Calculated properties

Within rVV10, trigonal Al<sub>4</sub>AgCo<sub>3</sub> (P3m1) is found to have a volume of 14.0 Å³ per atom.
Within DFT (PBEsol), tetragonal Al<sub>3</sub>Mn (P4<sub>2</sub>/mnm) is found to have a volume of 15.9 Å³ per atom.
Within DFT (r2SCAN), Sc3BiAsO (P21/m) is found to have a volume of 22.0 Å³ per atom.
tetragonal WTi<sub>2</sub>Mg (P4/mmm) was studied in DFT (r2SCAN), where its volume equals 17.8 Å³ per atom.